{"formula": "CuAl2-type iron digermanide", "xc": "r²SCAN", "degree of elongation of the equilibrium particle shape": 1, "flatness of the Wulff construction": 1.16, "weighted surface energy γ̄ (Wulff shape) [J/m²]": 1.084, "nanoparticle formation energy (size 5 nm) [eV/atom]": 0.223}
{"formula": "Hf5Te4", "sg": "I4/m", "xc": "r²SCAN+rVV10", "degree of elongation of the equilibrium particle shape": 1.63, "flatness of the Wulff construction": 1, "Wulff area fraction of the main facet family [%]": 63, "weighted surface energy γ̄ (Wulff shape) [J/m²]": 0.92, "nanoparticle formation energy (size 5 nm) [eV/atom]": -0.557, "particle sphericity from the Wulff construction": 0.87}